First-principles data

Mo2 O12 Y5 in Pmn2_1
functional: r2SCAN+U and HSE06
strongest infrared line: 299 cm-1
strongest infrared line's intensity: 1870 km/mol
total infrared intensity: 18079 km/mol
highest polar longitudinal frequency: 796 cm-1

amorphous Al51La49 oxide
functional: r²SCAN
remark: a learned potential made the glass
static dielectric constant: 16.539

As5 Ga1 Sc4 in Imm2, constrained to the In4GaAs5 lattice
functional: LAK
computed smallest direct gap: 1.931 eV

NiGe(001)/Ge(001) interface
functional: HSE
remark: an idealized interface; the same calculation in r2SCAN failed its lab check
electron barrier: 0.73 eV
hole barrier: 0.01 eV

As2 In1 Sc6 Se3 in C2/m
functional: r²SCAN
formation energy: -1.51 eV/atom

In4 O9 Sc2 in P-3c1, holes
functional: HSE06+SOC
Seebeck coefficient at 600 K (doping 1e+18 per cm³): 767 μV/K
Seebeck coefficient at 600 K (doping 1e+19 per cm³): 569 μV/K
Seebeck coefficient at 600 K (doping 1e+20 per cm³): 373 μV/K
Seebeck coefficient at 600 K (doping 1e+21 per cm³): 191 μV/K

Cl1 Hg1 Li1 S1 in R3m
functional: HSE
computed least direct gap: 1.46 eV
computed band gap with spin-orbit coupling: 1.45 eV
computed least direct gap with spin-orbit coupling: 1.45 eV

Th3AuC in Cmcm
functional: r²SCAN
resistivity times mean free path along worst axis: 21.7 ×10⁻¹⁶ Ω m²